According to r2SCAN, the neodymium iridium oxide Nd2Ir2O7 in Fd-3m has a Debye velocity of 3.14 km s⁻¹, a θ_Debye of 401 K and a κph,min of 1.2 W/m·K.